Calculated properties

When the (100) surface of TaRu [P4/mmm] (ending in Ta over Ru) is calculated with DFT-r2SCAN, the work function is 4.16 eV.

We ran r2SCAN with hybrid band edges on a 4H-SiC channel with an a-B0.7Y0.3O1.5 dielectric (remark: a learned potential made the glass) and found that its hole barrier is 3.028 eV.

We ran DFT-r2SCAN on Fe2NiSi [F-43m] and found that its density is 7.41 g/cm³, its energy above competing phases is 13 meV/atom, its cohesive energy is 4.97 eV/atom and its states at Fermi level is 0.43 per eV per atom.

When ScMoB3 [Cmcm] is calculated with DFT-r2SCAN, the electrons per atom (filled shells, Sc 3d) is 1.9, the band centre from the Fermi level (filled shells, Sc 3d) is -3.01 eV, the electrons per atom (filled shells, Mo 4d) is 5.0, the band centre from the Fermi level (filled shells, Mo 4d) is -3.35 eV, the electrons per atom (filled shells, B 2p) is 2.5 and the band centre from the Fermi level (filled shells, B 2p) is -4.30 eV.

When Al3B2As5 [Imm2] is calculated with PET-OMat-S+D3(BJ) (machine-learned potential), the elastic Debye temperature is 454.3 K.

When Pd3AgAu4 [I4/mmm] is calculated with DFT-r2SCAN, the permittivity at 633 nm (ε1) is -8.2 and the permittivity at 633 nm (ε2) is 15.

We ran r2SCAN+SOC on holes in AgBiW2O8 [C2/m] (remark: The holes are so heavy that they may hop rather than move in bands, which the calculation assumes) and found that its Seebeck coefficient at 600 K (doping 1e+18 per cm³) is 772 μV/K, its Seebeck coefficient at 600 K (doping 1e+19 per cm³) is 574 μV/K, its Seebeck coefficient at 600 K (doping 1e+20 per cm³) is 376 μV/K and its Seebeck coefficient at 600 K (doping 1e+21 per cm³) is 177 μV/K.

We ran DFT-r2SCAN on Ti2Fe3Al (0001) [P63/mmc] and found that its work function is 3.87 eV.